DFT results

Br3FK2Mg (Immm) was studied in r²SCAN+rVV10 shifted to the HSE06 gap, where its photon energy hν at the 1 per micron onset of direct absorption equals 5.91 eV, its calculated blueshift of the absorption onset from the bandgap equals 0.57 eV, its photon energy hν at the 10 per micron onset of direct absorption equals 6.57 eV, its linear absorption coefficient (direct transitions, 589 nm) equals 0.00 per μm and its ideal solar cell efficiency for a 0.5 μm thick absorber with direct absorption only equals 0.0 %. BSe (P-3m1) was studied in r²SCAN+rVV10 shifted to the HSE06 gap, where its photon energy hν at the 1 per micron onset of direct absorption equals 3.97 eV, its calculated blueshift of the absorption onset from the bandgap equals 1.23 eV, its photon energy hν at the 10 per micron onset of direct absorption equals 4.18 eV, its linear absorption coefficient (direct transitions, 589 nm) equals 0.00 per μm and its ideal solar cell efficiency for a 0.5 μm thick absorber with direct absorption only equals 0.0 %. SrRh2(P2O7)2 (P-1) was studied in r²SCAN shifted to the HSE06 gap, where its photon energy hν at the 1 per micron onset of direct absorption equals 3.74 eV, its calculated blueshift of the absorption onset from the bandgap equals 0.28 eV, its photon energy hν at the 10 per micron onset of direct absorption equals 4.15 eV, its linear absorption coefficient (direct transitions, 589 nm) equals 0.00 per μm and its ideal solar cell efficiency for a 0.5 μm thick absorber with direct absorption only equals 0.5 %. PbCd2Br6 (C2/m) was studied in r²SCAN shifted to the HSE06 gap with spin–orbit coupling, where its photon energy hν at the 1 per micron onset of direct absorption equals 3.65 eV, its calculated blueshift of the absorption onset from the bandgap equals 0.09 eV, its photon energy hν at the 10 per micron onset of direct absorption equals 3.93 eV, its linear absorption coefficient (direct transitions, 589 nm) equals 0.00 per μm and its ideal solar cell efficiency for a 0.5 μm thick absorber with direct absorption only equals 0.7 %. BiC2NaO6 (Pmc21) was studied in r²SCAN shifted to the HSE06 gap with spin–orbit coupling, where its photon energy hν at the 1 per micron onset of direct absorption equals 4.74 eV, its calculated blueshift of the absorption onset from the bandgap equals 0.20 eV, its photon energy hν at the 10 per micron onset of direct absorption equals 4.95 eV, its linear absorption coefficient (direct transitions, 589 nm) equals 0.00 per μm and its ideal solar cell efficiency for a 0.5 μm thick absorber with direct absorption only equals 0.0 %. Within r²SCAN+U shifted to the HSE06 gap, Ca2CoNpO6 (P21/c) is found to have a photon energy hν at the 1 per micron onset of direct absorption of 3.48 eV, a calculated blueshift of the absorption onset from the bandgap of 0.39 eV, a photon energy hν at the 10 per micron onset of direct absorption of 3.58 eV, a linear absorption coefficient (direct transitions, 589 nm) of 0.00 per μm and an ideal solar cell efficiency for a 0.5 μm thick absorber with direct absorption only of 1.4 %. MgO8V3 (C2/c) was studied in r²SCAN+U shifted to the HSE06 gap, where its photon energy hν at the 1 per micron onset of direct absorption equals 2.98 eV, its calculated blueshift of the absorption onset from the bandgap equals 0.04 eV, its photon energy hν at the 10 per micron onset of direct absorption equals 3.39 eV, its linear absorption coefficient (direct transitions, 589 nm) equals 0.00 per μm and its ideal solar cell efficiency for a 0.5 μm thick absorber with direct absorption only equals 4.6 %. K2La(NO3)5·2H2O (Fdd2) was studied in r²SCAN shifted to the HSE06 gap, where its photon energy hν at the 1 per micron onset of direct absorption equals 5.65 eV, its calculated blueshift of the absorption onset from the bandgap equals 0.03 eV, its photon energy hν at the 10 per micron onset of direct absorption equals 6.54 eV, its linear absorption coefficient (direct transitions, 589 nm) equals 0.00 per μm and its ideal solar cell efficiency for a 0.5 μm thick absorber with direct absorption only equals 0.0 %. Within r²SCAN shifted to the HSE06 gap, B2BaO4 (Pbcn) is found to have a photon energy hν at the 1 per micron onset of direct absorption of 6.86 eV, a calculated blueshift of the absorption onset from the bandgap of 0.40 eV, a photon energy hν at the 10 per micron onset of direct absorption of 8.05 eV, a linear absorption coefficient (direct transitions, 589 nm) of 0.00 per μm and an ideal solar cell efficiency for a 0.5 μm thick absorber with direct absorption only of 0.0 %. Within r²SCAN+rVV10 shifted to the HSE06 gap, Cl3CuFK2 (Amm2) is found to have a photon energy hν at the 1 per micron onset of direct absorption of 3.28 eV, a calculated blueshift of the absorption onset from the bandgap of 0.14 eV, a photon energy hν at the 10 per micron onset of direct absorption of 3.28 eV, a linear absorption coefficient (direct transitions, 589 nm) of 0.00 per μm and an ideal solar cell efficiency for a 0.5 μm thick absorber with direct absorption only of 1.0 %. Within r²SCAN shifted to the HSE06 gap, Ac2ErO6Sc (P21/c) (remark: 4f levels left out) is found to have a photon energy hν at the 1 per micron onset of direct absorption of 6.34 eV, a calculated blueshift of the absorption onset from the bandgap of 0.22 eV, a photon energy hν at the 10 per micron onset of direct absorption of 6.62 eV, a linear absorption coefficient (direct transitions, 589 nm) of 0.00 per μm and an ideal solar cell efficiency for a 0.5 μm thick absorber with direct absorption only of 0.0 %. Within r²SCAN shifted to the HSE06 gap, In3Na3O8Pb (R-3m) is found to have a photon energy hν at the 1 per micron onset of direct absorption of 3.61 eV, a calculated blueshift of the absorption onset from the bandgap of 0.58 eV, a photon energy hν at the 10 per micron onset of direct absorption of 4.10 eV, a linear absorption coefficient (direct transitions, 589 nm) of 0.00 per μm and an ideal solar cell efficiency for a 0.5 μm thick absorber with direct absorption only of 1.0 %. Within r²SCAN+rVV10 shifted to the HSE06 gap, H2ITl (Pmmn) is found to have a photon energy hν at the 1 per micron onset of direct absorption of 3.61 eV, a calculated blueshift of the absorption onset from the bandgap of 0.05 eV, a photon energy hν at the 10 per micron onset of direct absorption of 3.85 eV, a linear absorption coefficient (direct transitions, 589 nm) of 0.00 per μm and an ideal solar cell efficiency for a 0.5 μm thick absorber with direct absorption only of 0.8 %. Within r²SCAN+U+rVV10 shifted to the HSE06 gap, BaCl4Co (I41/amd) is found to have a photon energy hν at the 1 per micron onset of direct absorption of 4.82 eV, a calculated blueshift of the absorption onset from the bandgap of 0.02 eV, a photon energy hν at the 10 per micron onset of direct absorption of 4.89 eV, a linear absorption coefficient (direct transitions, 589 nm) of 0.00 per μm and an ideal solar cell efficiency for a 0.5 μm thick absorber with direct absorption only of 0.0 %. AgF3OTe (P42/n) was studied in r²SCAN shifted to the HSE06 gap, where its photon energy hν at the 1 per micron onset of direct absorption equals 4.90 eV, its calculated blueshift of the absorption onset from the bandgap equals 0.35 eV, its photon energy hν at the 10 per micron onset of direct absorption equals 5.02 eV, its linear absorption coefficient (direct transitions, 589 nm) equals 0.00 per μm and its ideal solar cell efficiency for a 0.5 μm thick absorber with direct absorption only equals 0.0 %. Li5WBr8 (Cmmm) was studied in r²SCAN+U shifted to the HSE06 gap, where its photon energy hν at the 1 per micron onset of direct absorption equals 3.37 eV, its calculated blueshift of the absorption onset from the bandgap equals 0.02 eV, its photon energy hν at the 10 per micron onset of direct absorption equals 4.22 eV, its linear absorption coefficient (direct transitions, 589 nm) equals 0.00 per μm and its ideal solar cell efficiency for a 0.5 μm thick absorber with direct absorption only equals 1.1 %. Within r²SCAN+rVV10 shifted to the HSE06 gap, C6N6O3 (P21) is found to have a photon energy hν at the 1 per micron onset of direct absorption of 3.93 eV, a calculated blueshift of the absorption onset from the bandgap of 0.18 eV, a photon energy hν at the 10 per micron onset of direct absorption of 4.02 eV, a linear absorption coefficient (direct transitions, 589 nm) of 0.00 per μm and an ideal solar cell efficiency for a 0.5 μm thick absorber with direct absorption only of 0.1 %. Ac5Bi2ClO10 (C2/m) was studied in r²SCAN shifted to the HSE06 gap, where its photon energy hν at the 1 per micron onset of direct absorption equals 4.15 eV, its calculated blueshift of the absorption onset from the bandgap equals 0.26 eV, its photon energy hν at the 10 per micron onset of direct absorption equals 4.48 eV, its linear absorption coefficient (direct transitions, 589 nm) equals 0.00 per μm and its ideal solar cell efficiency for a 0.5 μm thick absorber with direct absorption only equals 0.0 %. Within r²SCAN shifted to the HSE06 gap with spin–orbit coupling, As2K6O23U5 (P21/c) is found to have a photon energy hν at the 1 per micron onset of direct absorption of 3.55 eV, a calculated blueshift of the absorption onset from the bandgap of 0.11 eV, a photon energy hν at the 10 per micron onset of direct absorption of 4.31 eV, a linear absorption coefficient (direct transitions, 589 nm) of 0.00 per μm and an ideal solar cell efficiency for a 0.5 μm thick absorber with direct absorption only of 1.0 %. Within r²SCAN+rVV10 shifted to the HSE06 gap, C15H12BrN3O (P21) is found to have a photon energy hν at the 1 per micron onset of direct absorption of 3.94 eV, a calculated blueshift of the absorption onset from the bandgap of 0.18 eV, a photon energy hν at the 10 per micron onset of direct absorption of 4.27 eV, a linear absorption coefficient (direct transitions, 589 nm) of 0.00 per μm and an ideal solar cell efficiency for a 0.5 μm thick absorber with direct absorption only of 0.1 %. Within r²SCAN shifted to the HSE06 gap, F6FrNaPb (P312) is found to have a photon energy hν at the 1 per micron onset of direct absorption of 5.69 eV, a calculated blueshift of the absorption onset from the bandgap of 0.14 eV, a photon energy hν at the 10 per micron onset of direct absorption of 6.12 eV, a linear absorption coefficient (direct transitions, 589 nm) of 0.00 per μm and an ideal solar cell efficiency for a 0.5 μm thick absorber with direct absorption only of 0.0 %. Na3UO4 (P2/c) was studied in r²SCAN+U shifted to the HSE06 gap, where its photon energy hν at the 1 per micron onset of direct absorption equals 4.83 eV, its calculated blueshift of the absorption onset from the bandgap equals 1.13 eV, its photon energy hν at the 10 per micron onset of direct absorption equals 5.54 eV, its linear absorption coefficient (direct transitions, 589 nm) equals 0.00 per μm and its ideal solar cell efficiency for a 0.5 μm thick absorber with direct absorption only equals 0.1 %. Within r²SCAN+rVV10 shifted to the HSE06 gap, H9NSi3 (P-1) is found to have a photon energy hν at the 1 per micron onset of direct absorption of 5.80 eV, a calculated blueshift of the absorption onset from the bandgap of 0.56 eV, a photon energy hν at the 10 per micron onset of direct absorption of 7.49 eV, a linear absorption coefficient (direct transitions, 589 nm) of 0.00 per μm and an ideal solar cell efficiency for a 0.5 μm thick absorber with direct absorption only of 0.0 %. C10H10Br6N2O2U (P-1) was studied in r²SCAN+rVV10 shifted to the HSE06 gap, where its photon energy hν at the 1 per micron onset of direct absorption equals 3.83 eV, its calculated blueshift of the absorption onset from the bandgap equals 0.18 eV, its photon energy hν at the 10 per micron onset of direct absorption equals 3.88 eV, its linear absorption coefficient (direct transitions, 589 nm) equals 0.00 per μm and its ideal solar cell efficiency for a 0.5 μm thick absorber with direct absorption only equals 0.3 %. Within r²SCAN+rVV10 shifted to the HSE06 gap, Ag2Cl8Cs3Pu (C2/m) is found to have a photon energy hν at the 1 per micron onset of direct absorption of 4.63 eV, a calculated blueshift of the absorption onset from the bandgap of 1.14 eV, a photon energy hν at the 10 per micron onset of direct absorption of 5.84 eV, a linear absorption coefficient (direct transitions, 589 nm) of 0.00 per μm and an ideal solar cell efficiency for a 0.5 μm thick absorber with direct absorption only of 0.3 %. Within r²SCAN shifted to the HSE06 gap with spin–orbit coupling, AcOAt (P4/nmm) is found to have a photon energy hν at the 1 per micron onset of direct absorption of 3.27 eV, a calculated blueshift of the absorption onset from the bandgap of 0.09 eV, a photon energy hν at the 10 per micron onset of direct absorption of 3.99 eV, a linear absorption coefficient (direct transitions, 589 nm) of 0.00 per μm and an ideal solar cell efficiency for a 0.5 μm thick absorber with direct absorption only of 2.4 %. AlAsO4 (I41md) was studied in r²SCAN shifted to the HSE06 gap, where its photon energy hν at the 1 per micron onset of direct absorption equals 3.57 eV, its calculated blueshift of the absorption onset from the bandgap equals 0.67 eV, its photon energy hν at the 10 per micron onset of direct absorption equals 5.16 eV, its linear absorption coefficient (direct transitions, 589 nm) equals 0.00 per μm and its ideal solar cell efficiency for a 0.5 μm thick absorber with direct absorption only equals 1.0 %. Within r²SCAN shifted to the HSE06 gap with spin–orbit coupling, K4AtBr3 (Cmmm) is found to have a photon energy hν at the 1 per micron onset of direct absorption of 4.02 eV, a calculated blueshift of the absorption onset from the bandgap of 0.22 eV, a photon energy hν at the 10 per micron onset of direct absorption of 5.47 eV, a linear absorption coefficient (direct transitions, 589 nm) of 0.00 per μm and an ideal solar cell efficiency for a 0.5 μm thick absorber with direct absorption only of 0.1 %. Within r²SCAN+U shifted to the HSE06 gap, Ba3CoMn2O9 (C2/m) is found to have a photon energy hν at the 1 per micron onset of direct absorption of 3.10 eV, a calculated blueshift of the absorption onset from the bandgap of 0.31 eV, a photon energy hν at the 10 per micron onset of direct absorption of 3.78 eV, a linear absorption coefficient (direct transitions, 589 nm) of 0.00 per μm and an ideal solar cell efficiency for a 0.5 μm thick absorber with direct absorption only of 3.9 %. C14H12Br2O2 (P-1) was studied in r²SCAN+rVV10 shifted to the HSE06 gap, where its photon energy hν at the 1 per micron onset of direct absorption equals 3.37 eV, its calculated blueshift of the absorption onset from the bandgap equals 0.06 eV, its photon energy hν at the 10 per micron onset of direct absorption equals 3.49 eV, its linear absorption coefficient (direct transitions, 589 nm) equals 0.00 per μm and its ideal solar cell efficiency for a 0.5 μm thick absorber with direct absorption only equals 1.8 %. Within r²SCAN+rVV10 shifted to the HSE06 gap, Cl5Cs4Ga (I4) is found to have a photon energy hν at the 1 per micron onset of direct absorption of 4.84 eV, a calculated blueshift of the absorption onset from the bandgap of 0.04 eV, a photon energy hν at the 10 per micron onset of direct absorption of 4.84 eV, a linear absorption coefficient (direct transitions, 589 nm) of 0.00 per μm and an ideal solar cell efficiency for a 0.5 μm thick absorber with direct absorption only of 0.0 %. Within r²SCAN shifted to the HSE06 gap, InS6Y3 (Cmc21) is found to have a photon energy hν at the 1 per micron onset of direct absorption of 3.34 eV, a calculated blueshift of the absorption onset from the bandgap of 0.31 eV, a photon energy hν at the 10 per micron onset of direct absorption of 3.86 eV, a linear absorption coefficient (direct transitions, 589 nm) of 0.00 per μm and an ideal solar cell efficiency for a 0.5 μm thick absorber with direct absorption only of 2.0 %.